First-principles data

Sm2ZrS5 in Pnma, No. 62 by DFT (r2SCAN) → S_vib(50 K) 20.0 J/(mol K), S_vib(100 K) 71.2 J/(mol K), S_vib(200 K) 167.2 J/(mol K), S_vib(298 K) 236.8 J/(mol K), S_vib(600 K) 370.4 J/(mol K), S_vib(1000 K) 470.4 J/(mol K)
Mn6FeZnN2 in P4/mmm, No. 123 by DFT (r2SCAN) → ΔE_hull 26 meV atom⁻¹, E_coh 3.81 eV atom⁻¹, D(EF) 0.41 per eV per atom, bare electronic specific heat coefficient γ 9.7 mJ/(mol K²), mass density 6.55 g/cc
SmAsS in Pnma, No. 62 by DFT (r2SCAN) → ΔE_hull 0.0 meV atom⁻¹, D(EF) 0.006 per eV per atom, bare electronic specific heat coefficient γ 0.042 mJ/(mol K²), mass density 6.50 g/cc
Ru2Si in I4/mmm, No. 139 by DFT (r2SCAN) → ΔE_hull 69 meV atom⁻¹, E_coh 6.12 eV atom⁻¹, D(EF) 0.84 per eV per atom, bare electronic specific heat coefficient γ 5.97 mJ/(mol K²), mass density 9.92 g/cc; vs measured: Ru2Si (Pnma): density 9.749 g/cm³ (X-ray)
InSe3 in P1, No. 1 by r²SCAN+rVV10, harmonic, at constant volume (remark: relaxed again to a b axis 6% shorter than its try's) → molar heat capacity at constant volume at 298 K (harmonic, r²SCAN) 95.6 J/(mol K)
CaPdBi in F-43m, No. 216 by DFT (r2SCAN) → wavenumber of the lowest-lying optical phonon at the Brillouin zone centre (negative if imaginary) 95.27 cm-1, orientation-averaged linear thermal expansion coefficient αL(300 K) 16.79 ppm/°C, Grüneisen γ(300 K) 1.996, Cp at room temperature 76.29 J/(mol K), entropy at 298.15 K 131.70 J/(mol K)
Ti4CN3 in Pmmm, No. 47 by PET-OMAD-S (machine-learned potential) → wavenumber of the lowest-lying optical phonon at the Brillouin zone centre (negative if imaginary) 202.4 cm-1, orientation-averaged linear thermal expansion coefficient αL(300 K) 6.103 ppm/°C, Grüneisen γ(300 K) 1.635, Cp at room temperature 142.64 J/(mol K), entropy at 298.15 K 110.16 J/(mol K)
HoPtBi in F-43m, No. 216 by DFT (r2SCAN) (remark: 4f levels left out) → ΔE_hull 0.0 meV atom⁻¹, D(EF) 0.015 per eV per atom, bare electronic specific heat coefficient γ 0.12 mJ/(mol K²), mass density 12.75 g/cc, spin-orbit-corrected formation energy per atom -1.131 eV atom⁻¹